At the DFT (r2SCAN) level, PbSnSe2 (space group R3m) shows a lowest zone-center optical phonon frequency (negative if imaginary) of 39.72 1/cm.

At the DFT (r2SCAN) level, B20 FeGe (space group P213) shows a Fe-projected ⟨ωph⟩ of 191 1/cm and a Ge-projected ⟨ωph⟩ of 169 1/cm.

According to PET-OMAD-S (machine-learned potential), TaAu4 (space group I4/mmm) has a VRH shear modulus G of 33.12 GPa, a polycrystalline Young's modulus (Hill) of 93.35 GPa, a c11 of 203.3 GPa, a c12 of 146.1 GPa, a c13 of 162.1 GPa and a c33 of 196.2 GPa.

At the DFT (r2SCAN) level, SnGeO4 (space group I41md) shows an effective longitudinal optical phonon frequency of 73 meV.

According to DFT (r2SCAN), RuPdPt4 (space group P4/mmm) has a V/N of 14.9 Å3/atom.

At the r²SCAN+rVV10 level, Sn3GeTe4 (space group R3m) shows an rms vibrational amplitude of tin along a single axis at T = 298 K of 0.125 Å, an rms vibrational amplitude of germanium along a single axis at T = 298 K of 0.136 Å and an rms vibrational amplitude of tellurium along a single axis at T = 298 K of 0.113 Å.

According to DFT (r2SCAN), rock-salt ScN (space group Fm-3m) has a κL along a at room temperature (BTE, r2SCAN) of 39.38 W/(m K), a lattice contribution to the thermal conductivity along b at room temperature (Boltzmann transport, r2SCAN meta-GGA) of 39.38 W/(m K), a c-axis κ_lat at room temperature from first-principles Boltzmann transport (r²SCAN) of 39.38 W/(m K), a cutoff MFP giving half of the total lattice thermal conductivity at room temperature by the BTE with the r2SCAN meta-GGA of 46.1 nm, a directionally averaged lattice thermal conductivity κl at room temperature for a monoisotopic composition (Peierls–Boltzmann equation, r2SCAN) of 39.40 W/(m K) and a relative weight of four-phonon processes in the scattering of heat-conducting phonons at room temperature (r2SCAN Boltzmann transport) of 5.2 %. As measured, ScN (Fm-3m) has a thermal conductivity of 27.9 W/(m K) (cubic).

According to r²SCAN+U, MoP3O9 (space group Cc) has a Curie-Weiss temperature θCW of 0.81 K.